First-principles data

At the HSE06 level, Au2O3 [Fdd2, No. 43] shows a calculated minimum direct band gap of 2.81 eV, a calculated energy gap including spin-orbit interaction of 2.51 eV and a calculated minimum vertical band gap in the presence of SOC of 2.74 eV.

According to HSE06 + spin-orbit coupling, electron transport in Ag2SiTe2Se [Cmc2_1, No. 36] has a (PF/τ)_max (300 K) of 6.9 ×10¹⁰ W/(m K² s), a (PF/τ)_max (600 K) of 15 ×10¹⁰ W/(m K² s) and a (PF/τ)_max (900 K) of 21 ×10¹⁰ W/(m K² s).

At the r2SCAN level, Ti2VBi [P4/mmm, No. 123] shows a volume per atom of 17.7 Å^3/atom.

According to r2SCAN+rVV10, KLaSiS4 [P21] (at 300 K) has a third- to second-order force ratio F3/F2 in percent at classical thermal displacements of 18, a percentage contribution of four-phonon processes to the scattering of heat-carrying phonons of 13 and a percent of lattice heat conduction due to interband phonon tunneling of 18.